Computed values

| Crystal | Space group | Method | Remark | Net moment [μB per formula unit] |
|---|---|---|---|---|
| HfBa2O4 | I4/mmm, tetragonal | r²SCAN+U | - | 0.00 |
| NiZnLa2O6 | R-3, rhombohedral | r2SCAN | - | 0.00 |
| Fe3Pt6MnNi2 | C2/m | PBEsol | not the ground state | 16.09 |
| Gd4O4Se3 | Amm2, orthorhombic | r2SCAN | - | 0.00 |
| Ti2N | P4/nmm | r2SCAN | - | 0.00 |
| HgSrS2 | C2/m, monoclinic | HSEsol | - | 0.00 |
| Hf14Ge3N12 | P-6m2 | r2SCAN | - | 0.00 |
| AuSi2AsP2 | Cmc21 | HSEsol | - | 0.00 |
| FeCuMg14O16 | P4/mmm, tetragonal | r2SCAN | - | 5.00 |
| VTiLiO4 | Imma, orthorhombic | r²SCAN+U | - | 0.00 |
| Mn3CrHf2 | R-3m, rhombohedral | r2SCAN | - | 3.50 |
| Ge(TeO3)2 | P21/c | r²SCAN+rVV10 | - | 0.00 |
| Ga3Co4Nb | I4/mmm, tetragonal | rSCAN | another spin order may be lower | 2.65 |
| BN | P63/mmc, hexagonal | r²SCAN+rVV10 | - | 0.00 |
| ScSeS | C2/m, monoclinic | r2SCAN | - | 0.00 |
| Al3NaSb2Se2 | P-4m2, tetragonal | r²SCAN+rVV10 | - | 0.00 |
| Zr19NiBr19 | R-3, rhombohedral | r²SCAN+rVV10 | - | 0.00 |
| RbAu3Ga4S8 | Pbam | r²SCANh | - | 0.00 |
| InTlBr4Cl2 | C2/m, monoclinic | r²SCAN+rVV10 | - | 0.00 |
| TcLiO4 | Fd-3m, cubic | r2SCAN | - | 0.00 |
| LiZn2BO4 | I-4 | r2SCAN | - | 0.00 |
| Sc2BiTiO6 | R32, rhombohedral | PBE | another spin order may be lower | 0.79 |
| La2CuInS5 | Cmc21 | PBE | - | 0.00 |
| AlIr2Fe4Si | P-4m2, tetragonal | r2SCAN | - | 10.60 |